C54-TiSi2(311)/Si(111) interface with Sb substituted for Si, 2D concentration of 1.3×10¹⁴ atoms per cm² by HSE06 (remark: the contact is strongly strained; the reference site may not be converged; an idealized interface; the same calculation in r2SCAN failed its lab check) => segregation energy from bulk Si -0.92 eV, interface segregation energy relative to bulk C54-TiSi2 -0.47 eV, dopant partitioning energy, C54-TiSi2 relative to Si -0.45 eV
Ga-doped Y3Si5(0001)/Si(111) interface (Ga on Si site), 2D concentration of 1.3×10¹⁴ atoms per cm² by r²SCAN (remark: a nearly equal site gives another shift; the reference site may not be converged; an idealized interface; this method failed its lab check) => segregation energy from bulk Si -0.82 eV, interface segregation energy with respect to a bulk-like site in Y3Si5 0.07 eV, partitioning energy (bulk Y3Si5 minus bulk Si) -0.89 eV
untwinned (type-A) CoSi2(111)/Si(111) heterointerface with S atoms occupying Si sites, 2D concentration of 0.65×10¹⁴ atoms per cm² by r²SCAN (remark: a nearly equal site gives another shift; the contact is strongly strained; an idealized interface; this method failed its lab check) => segregation energy from bulk Si -0.86 eV, interface segregation energy with respect to a bulk-like site in CoSi2 -0.15 eV
Ga in place of Si at the interface of NiSi2(110) on Si(110), 1.59×10¹⁴ per cm² by r²SCAN (remark: the reference site may not be converged; an idealized interface; this method failed its lab check) => segregation energy from bulk Si -0.99 eV, interface segregation energy with respect to a bulk-like site in NiSi2 0.08 eV, partitioning energy (bulk NiSi2 minus bulk Si) -1.06 eV
Sb-doped TiGe2(010)/Ge(001) interface (Sb on Ge site), 2D concentration of 1.24×10¹⁴ atoms per cm² by HSE06 (remark: the contact is strongly strained; the reference site may not be converged; an idealized interface; the same calculation in r2SCAN failed its lab check) => segregation energy from bulk Ge -1.15 eV, interface segregation energy with respect to a bulk-like site in TiGe2 -0.38 eV, partitioning energy (bulk TiGe2 minus bulk Ge) -0.78 eV